We ran r2SCAN with HSE06 band edges on a V_Ca center in titanite-type CaAlSiO4F (optimal growth conditions for forming the defect) and found that its formation energy with Fermi level at valence band top (charge -1) is 4.93 eV and its formation energy with Fermi level at valence band top (charge -2) is 7.57 eV. When NbPdSi (space group Pnma) (+2% isotropic strain within the (001) plane) is calculated with r2SCAN+SOC, the density of states within about 0.4 eV of the Fermi level is 0.523 states/eV per atom.